| Crystal | Symmetry | Method | Remark | Compressional wave velocity [km s⁻¹] | Sound velocity v_T (shear mode) [km s⁻¹] | Average sound speed v_avg [km s⁻¹] | θ_D [K] | Minimum phonon thermal conductivity [W m⁻¹ K⁻¹] |
|---|---|---|---|---|---|---|---|---|
| europium ruthenium arsenide (EuRu2As2) | I4/mmm | r2SCAN | metallic, and in good metals electrons carry most of the heat | 4.07 | 2.36 | 2.62 | 293 | 0.69 |